monoclinic Mg2SbAsTe4Br2 [Cm] / GAM / unit-cell volume 709.6 Å³ / number of formula units Z 2
orthorhombic GeSiO4 [C222_1] / PBE / unit cell volume 367.3 Å³ / number of formula units Z 4
monoclinic Ca3Hg2AsP3 [Cm] / PBEsol / unit cell volume 394.0 Å³ / number of formula units Z 2
hexagonal Ti2Cu3Ag [P-6m2] / HISS / volume of the conventional unit cell 85.12 Å³ / number of atoms in the cell 6 / volume per atom 14.19 Å³
tetragonal HfTaSi [P4/mbm] / PBEsol / volume of the unit cell (12 atoms) 202.1 Å³
tetragonal In2GeF4 [I4/mmm] / rev-vdW-DF2 / volume of the conventional unit cell 245.0 Å³ / number of atoms in the cell 14 / volume per atom 17.50 Å³
rhombohedral AgCl (silver monochloride) [R3m] / PBEsol / conventional cell volume (hexagonal axes, 18 atoms) 458.8 Å³
monoclinic BaSnS2 [P2_1/c] / PBE / unit cell volume (Z = 4) 486.4 Å³
C54 titanium disilicide / PET-OMat-S (machine-learned potential) / volume of the conventional unit cell 339.4 Å³ / number of formula units Z 8
orthorhombic Rb2AuIn [Cmcm] / r²SCAN / unit cell volume (16 atoms) 664.8 Å³
hexagonal Zr3Mo2N6 [P-6m2] / r²SCAN / unit-cell volume 121.1 Å³ / number of formula units Z 1 / volume per atom 11.01 Å³
GaTi2S4 [Fd-3m] / r²SCAN / volume of the conventional unit cell 1054 Å³ / number of atoms in the cell 56 / volume per atom 18.82 Å³